Ta2Ir2SnGe [Pm]
functional: r2SCAN
mean Bader charge (Ta): 1.55 e
mean Bader charge (Ir): -1.78 e
mean Bader charge (Sn): 0.38 e
mean Bader charge (Ge): 0.07 e